Crystal	Symmetry	Theory	Result
Hg6SSe5	#156	Stillinger-Weber (force field)	unit cell volume 331.2 Å³; number of formula units Z 1
AgGa2Pd	#12	DFT (r2SCAN)	unit cell volume (120 atoms) 2011 Å³
AlO6TaZr	#102	DFT (r2SCAN)	unit cell volume 199.8 Å³; number of formula units Z 2
C4O3Ti8	#12	DFT (r2SCAN)	unit cell volume 315.9 Å³; number of atoms in the cell 30; volume per atom 10.53 Å³
Fr2AgBiCl6	Fm-3m	PET-MAD-S 1.6 (machine-learned potential)	unit cell volume 1258 Å³; number of formula units Z 4
Al2BaGe2	#139	DFT-PBEsol	unit cell volume (10 atoms) 227.5 Å³
MgO2Zn	#156	rigid-ion Morse (force field)	unit cell volume 47.37 Å³; number of atoms in the cell 4
Al4Co5Ta	#123	DFT-PBEsol	unit cell volume 118.0 Å³; number of atoms in the cell 10